Computed values

## SrTe3S6 (space group Cmc21)
r2SCAN+rVV10 results
EFG V_zz (Sr): -3.50 ×10²¹ V/m²
EFG asymmetry (Sr): 0.98
unsigned quadrupole coupling constant (QCC) of Sr: 25.8 MHz
maximum strontium nuclear quadrupole resonance (NQR) frequency: 3.95 MHz

## MnFr₂I₂Cl₄ (space group No. 139), biaxially strained by -1% in the (001) plane
DFT (PBEsol) results
maximum site-projected spin moment: 2.898 μB
strain energy: 0.444 meV/atom
mean in-plane stress σ_∥ (positive = tensile): -0.212 GPa

## MoSeS/PtSeTe van der Waals heterostructure
HSE06 with r2SCAN's spin-orbit shift results
theoretical band gap E_g of PtSeTe: 1.13 eV
theoretical band gap E_g of MoSeS: 1.94 eV

## AuAgBaSiTe₄ (space group No. 5)
r2SCAN + SOC results
remark: The undoped crystal's own electrons and holes change the coefficient by 10 μV/K or more up to 10¹⁸ per cm³ at 300 K, up to 10¹⁹ at 600 K and up to 10¹⁹ at 900 K, and the second set's often at heavier doping and lower temperature too. Those values hang on the gap, and on giving electrons and holes the same relaxation time. r2SCAN usually makes a gap too narrow. HSE06 gives these bands a gap of 0.44 eV
intrinsic Seebeck coefficient at 300 K: -17 uV/K
intrinsic Seebeck coefficient at 600 K: 18 uV/K
intrinsic Seebeck coefficient at 900 K: 21 uV/K

## MnSr₃N₃ (space group No. 176)
DFT (PBEsol) results
atomic volume: 18.6 Å³ per atom

## Sn₃PdSr (space group No. 107)
PBEsol + SOC results
plasma frequency ω_p: 4.4 eV
⟨v_F²⟩^(1/2): 0.75 ×10⁶ m/s
density of states at the Fermi level for both spins: 0.34 per eV per atom
electron–phonon coupling constant λ: 0.40
electron-phonon coupling parameter for transport: 0.39
phonon energy ħω where cumulative λ_tr(ω) reaches λ_tr/2: 9.4 meV

## HgCu₂GeSe₂S₂ (space group No. 5)
r2SCAN meta-GGA results
ΔE_hull: 19 meV/atom
cohesive energy: 3.22 eV atom⁻¹
D_calc: 6.01 g/cm3
DFT+SOC formation energy: -0.339 eV atom⁻¹

## ZrCs₂I₅Br (space group No. 107)
r2SCAN+rVV10 shifted to the HSE06 gap results
refractive index at 589 nm (E ⊥ c): 2.28
refractive index n in the crystallographic c direction at λ = 589 nm: 2.23

## ZnLa₂RaS₅ (space group No. 140)
HSE06 hybrid DFT results
theoretical band gap E_g: 2.36 eV

## Ba₅Sb₂O₂ (space group No. 123)
r2SCAN+rVV10 results
atomic volume: 33.1 Å³ per atom

## Nb₂YO₆ (space group No. 62)
r2SCAN meta-GGA results
D_calc: 5.60 g/cm3
energy relative to the most stable decomposition products: 44 meV/atom
cohesive energy: 6.98 eV atom⁻¹
electronic density of states at the Fermi level N(E_F): 0.11 per eV per atom

## WMoSe4 (space group P-6m2), Se vacancy, site 2g at 0 0 0.37
HSE06 hybrid DFT results
acceptor ionization energy (0/−1): 0.86 eV
transition level ε(0/−1) measured down from the CBM: 0.56 eV